Calculated properties

Ba5Ga6 [No. 187] / PET-OMat-S (machine-learned potential) / unit cell volume (11 atoms) 347.1 Å³
InB3SbAs3 [No. 6] / HSE06 / unit-cell volume 142.8 Å³ / number of formula units Z 1
HfZrZn2Cu2Al2 [No. 115] / r²SCAN / conventional cell volume 123.4 Å³ / number of formula units Z 1
V3Ta2NbC6 [No. 99] / r2SCAN+SOC / cell volume V 122.4 Å³ / number of atoms in the cell 12 / volume per atom 10.20 Å³
In2TeSe [No. 160] / MACE-MPA-0+D3(BJ) (machine-learned potential) / unit cell volume (hexagonal axes) 781.9 Å³ / number of formula units Z 6 / volume per atom 32.58 Å³
CdTe / PBE / volume of the conventional unit cell (Z = 4) 289.9 Å³
Ca4Pd2Au [No. 166] / r2SCAN+SOC / unit-cell volume (hexagonal axes) 529.5 Å³ / number of atoms in the cell 21
DyFeNiSi2 [I-4m2] / PBEsol / unit cell volume 143.5 Å³ / number of atoms in the cell 10 / volume per atom 14.35 Å³
CuMn2O6 [No. 162] / r2SCAN+U+rVV10 / unit cell volume (Z = 1) 84.06 Å³
SnMgO2 [No. 129] / LDA / unit-cell volume 131.9 Å³ / number of atoms in the cell 8
ZnC [P63/mmc] / r2SCAN+rVV10 / unit-cell volume (Z = 4) 105.2 Å³ / volume per atom 13.15 Å³
TiPtSi2 [No. 47] / r²SCAN / unit cell volume (4 atoms) 56.56 Å³ / volume per atom 14.14 Å³
Mg2Cd2HgSe5 [Imm2] / LDA / volume of the conventional unit cell 539.9 Å³ / number of formula units Z 2
ZrTa2Al4 [No. 139] / MS-B86bl / conventional cell volume (14 atoms) 245.0 Å³ / volume per atom 17.50 Å³
EuAgSn3 [I4mm] / PET-OMat-S (machine-learned potential) / unit cell volume (10 atoms) 283.3 Å³ / volume per atom 28.33 Å³
Ni5MnSe8 [F-43m] / r²SCAN / unit cell volume 1037 Å³ / number of atoms in the cell 56
Mn3CoNi4Al8 [No. 139] / r²SCAN (remark: doubtful) / cell volume 396.9 Å³ / number of atoms in the cell 32 / volume per atom 12.40 Å³
SrMgAl2 [No. 160] / r2SCAN+D3(BJ) / cell volume V (hexagonal axes) 322.2 Å³ / number of formula units Z 3
Hf2GaN [No. 8] / PET-OMAD-S (machine-learned potential) / volume of the unit cell 121.7 Å³ / number of formula units Z 2
TiTaNbRu3 [P3m1] / PBEsol / cell volume V 90.33 Å³ / number of formula units Z 1 / volume per atom 15.05 Å³
Fe5Co3Ni2 [No. 65] / PBEsol / unit cell volume 215.8 Å³ / number of atoms in the cell 20
CaYB2S6 [No. 148] / r²SCAN / cell volume V (hexagonal axes, 30 atoms) 684.4 Å³ / volume per atom 22.81 Å³
Rb3Na3MgS4 [No. 186] / r2SCAN+rVV10 / cell volume V 589.4 Å³ / number of atoms in the cell 22 / volume per atom 26.79 Å³
Ra3Sr3Sb2N2 [No. 194] / r2SCAN+rVV10 / volume of the conventional unit cell 628.6 Å³ / number of formula units Z 2 / volume per atom 31.43 Å³